Simulation summary

1. Rh2AlH2(105) in I4/mmm: DFT-PBE surface energy 1.4 J/m2